Simulation summary

With DFT (LDA), we obtain for orthorhombic IrSi a cell volume (Z = 4) of 110.3 Å³ and a volume per atom of 13.79 Å³.
Calculations on K2CuAlP2 (P-4m2) with r²SCAN+rVV10 yield a unit cell volume of 126.7 Å³ and a number of atoms in the cell of 6.
Calculations on Sc2Ti2CdSb (I4mm) with DFT (PBEsol) yield a volume of the conventional unit cell of 245.9 Å³, a number of formula units Z of 2 and a volume per atom of 20.49 Å³.
Calculations on PtSe (P42/mmc) with PET-OMat-S (machine-learned potential) yield a conventional cell volume (4 atoms) of 88.89 Å³ and a volume per atom of 22.22 Å³.
Calculations on CdI2-type CoBr2 with DFT (LDA) yield a cell volume (3 atoms) of 61.88 Å³.
With PET-MAD-S 1.6 (machine-learned potential), we obtain for CaCu2InS4 (I-42m) a volume of the unit cell (Z = 2) of 324.4 Å³.
With DFT (r2SCAN), we obtain for Na3YF6 (P-1) a conventional cell volume of 255.8 Å³, a number of formula units Z of 2 and a volume per atom of 12.79 Å³.
Calculations on ScCo2Ag (P4/mmm) with DFT (PBEsol) yield a conventional cell volume (Z = 1) of 55.05 Å³ and a volume per atom of 13.76 Å³.
With BLYP, we obtain for Sc5AsTe4 (Immm) a cell volume of 523.3 Å³, a number of formula units Z of 2 and a volume per atom of 26.17 Å³.
With DFT (r2SCAN), we obtain for Rh3Cu (P4/mmm) a conventional cell volume (4 atoms) of 53.17 Å³.
Calculations on BCl3 (P63/m) with WC yield a unit cell volume of 195.5 Å³ and a number of formula units Z of 2.
With DFT (r2SCAN), we obtain for Tl2WSe4 (Pnma) a volume of the unit cell of 901.3 Å³ and a number of atoms in the cell of 28.
With r²SCAN+rVV10, we obtain for AuAl5Te8 (P-42m) a unit cell volume (Z = 1) of 430.1 Å³ and a volume per atom of 30.72 Å³.
With SG4, we obtain for Sn2Te2Se (Cmc21) a unit-cell volume of 570.7 Å³, a number of atoms in the cell of 20 and a volume per atom of 28.54 Å³.
Calculations on Bi3SbTe6 (R3m) with hybrid DFT (HSE06) yield a cell volume (hexagonal axes) of 1073 Å³ and a number of atoms in the cell of 30.
With DFT (PBEsol), we obtain for HfO2 (P42/nmc) a unit cell volume (Z = 2) of 64.74 Å³.
With r²SCAN+rVV10, we obtain for KAg2NbSe4 (Ama2) a volume of the unit cell (Z = 4) of 928.0 Å³.
Calculations on SnSi3O8 (C2/m) with DFT (PBE) yield a unit-cell volume of 216.5 Å³, a number of formula units Z of 2 and a volume per atom of 9.022 Å³.
With DFT (r2SCAN), we obtain for Mg4Sn3 (Immm) a unit-cell volume of 325.5 Å³ and a number of atoms in the cell of 14.
Calculations on CaAgZnSi2 (I-4m2) with OFR2 yield a volume of the conventional unit cell of 180.6 Å³ and a number of atoms in the cell of 10.
Calculations on Ge4C (R3m) with DFT (r2SCAN) yield a cell volume V (hexagonal axes) of 552.2 Å³ and a number of formula units Z of 6.
With r²SCAN+U, we obtain for BaNi2SiO6 (Cm) a cell volume (Z = 4) of 504.8 Å³ and a volume per atom of 12.62 Å³.
With PET-OMAD-S (machine-learned potential), we obtain for InGaAlAs3 (Cm) a unit-cell volume of 293.9 Å³ and a number of formula units Z of 2.
With DFT (PBEsol), we obtain for Fr5HCl4 (I4/m) a cell volume of 836.4 Å³ and a number of atoms in the cell of 20.
Calculations on In6AlP5As2 (R3m) with DFT (PBEsol) yield a conventional cell volume (hexagonal axes) of 1066 Å³ and a number of atoms in the cell of 42.
With DFT (PBEsol), we obtain for Ga3Al2InSb3As3 (P1) a cell volume (Z = 1) of 319.4 Å³.
With optB88-vdW, we obtain for ordered Ga0.8Al0.2Sb (R3m) a volume of the conventional unit cell (hexagonal axes) of 916.1 Å³ and a number of atoms in the cell of 30.
With DFT (PBEsol), we obtain for Sr2MgBi2 (Cmc21) a cell volume V (20 atoms) of 692.3 Å³.
With PET-OMat-S (machine-learned potential), we obtain for InAlN2 (Pmc21) a conventional cell volume of 104.7 Å³ and a number of atoms in the cell of 8.
With r²SCAN+U, we obtain for CoScO3 perovskite a unit cell volume of 185.2 Å³, a number of formula units Z of 4 and a volume per atom of 9.260 Å³.
Calculations on LaBi2O4Cl (P4/mmm) with hybrid DFT (HSE06) yield a volume of the unit cell of 142.8 Å³ and a number of formula units Z of 1.
Calculations on WSe3O12 (C2) with DFT (r2SCAN) yield a unit cell volume of 310.4 Å³, a number of formula units Z of 2 and a volume per atom of 9.700 Å³.